r²SCAN gives Al<sub>2</sub>Au<sub>4</sub>CuSr (R-3m) a states at the Fermi level of 0.34 per eV per atom.

r²SCAN gives CuZnF6 (P-31c) a states at the Fermi level of 0.26 per eV per atom.

r²SCAN predicts that V8Mn2Co (C2/m) has a states at the Fermi level of 0.67 per eV per atom.

r²SCAN predicts that GaCo<sub>2</sub>Sc (P4/mmm) has a states at the Fermi level of 0.051 per eV per atom.

r²SCAN gives InNi<sub>2</sub>Mg<sub>3</sub> (Fd-3m) a states at the Fermi level of 0.47 per eV per atom.

r²SCAN predicts that AlRhLa (Pbcm) has a states at the Fermi level of 0.48 per eV per atom.

r²SCAN gives Cu<sub>4</sub>Ti<sub>3</sub>Si<sub>4</sub> (Immm) a states at the Fermi level of 0.42 per eV per atom.

r²SCAN gives InPd<sub>8</sub>Ca<sub>3</sub> (R3m) a states at the Fermi level of 0.42 per eV per atom.

r²SCAN gives La (P6/mmm) a states at the Fermi level of 1.40 per eV per atom.

r²SCAN gives NiTiSrP<sub>2</sub> (I-4m2) a states at the Fermi level of 0.099 per eV per atom.

r2SCAN+rVV10 gives KZr2Se6 (Immm) a states at the Fermi level of 0.074 per eV per atom.

r²SCAN gives Y3Ru2Al9 (Immm) a states at the Fermi level of 0.45 per eV per atom.

r²SCAN predicts that Au<sub>2</sub>La<sub>2</sub>As<sub>3</sub> (C2/m) has a states at the Fermi level of 0.025 per eV per atom.

r²SCAN predicts that FeLaSb<sub>2</sub> (Pmma) has a states at the Fermi level of 0.40 per eV per atom.

r²SCAN predicts that La3Pd4Zn7 (C2/m) has a states at the Fermi level of 0.52 per eV per atom.

r2SCAN+rVV10 gives MnV2Se4S2 (R3m) a states at the Fermi level of 0.21 per eV per atom.

r²SCAN gives MnCr<sub>2</sub>MoB<sub>4</sub> (Pmm2) a states at the Fermi level of 0.49 per eV per atom.

r²SCAN gives ZnZr<sub>6</sub>C<sub>4</sub> (Cmcm) a states at the Fermi level of 0.39 per eV per atom.

r²SCAN gives Sn<sub>2</sub>CaSr (P4/mmm) a states at the Fermi level of 0.28 per eV per atom.

r2SCAN+U predicts that RhNiBi<sub>2</sub>O<sub>6</sub> (P2<sub>1</sub>/c) has a states at the Fermi level of 0.24 per eV per atom.

r²SCAN gives Ba6In2O (Fm-3m) a states at the Fermi level of 1.02 per eV per atom.

r²SCAN predicts that Ca5Ni2Sb (I4/mcm) has a states at the Fermi level of 0.51 per eV per atom.

r²SCAN predicts that InZnCu<sub>2</sub>S<sub>4</sub> (I-42m) has a states at the Fermi level of 0.56 per eV per atom.

r²SCAN predicts that CuPt<sub>6</sub>Sc (P4/mmm) has a states at the Fermi level of 0.95 per eV per atom.

r²SCAN predicts that CaNiGa4 (Cmcm) has a states at the Fermi level of 0.31 per eV per atom.

r2SCAN+rVV10 predicts that SnY<sub>4</sub>Sb<sub>3</sub> (Pm-3m) has a states at the Fermi level of 0.29 per eV per atom.

r²SCAN predicts that AlMg<sub>14</sub>Y (Amm2) has a states at the Fermi level of 0.40 per eV per atom.

r²SCAN predicts that CuRh<sub>5</sub>Ti<sub>6</sub> (Immm) has a states at the Fermi level of 0.96 per eV per atom.

r²SCAN gives CuIr<sub>2</sub>La<sub>2</sub> (Immm) a states at the Fermi level of 0.56 per eV per atom.

r²SCAN predicts that Pd<sub>5</sub>Mg<sub>2</sub>Sb<sub>2</sub> (P4/mmm) has a states at the Fermi level of 0.34 per eV per atom.

r²SCAN predicts that PtNi<sub>3</sub>Hf<sub>4</sub> (Pmm2) has a states at the Fermi level of 0.55 per eV per atom.

r²SCAN predicts that Ca2PtZn (P21/m) has a states at the Fermi level of 0.53 per eV per atom.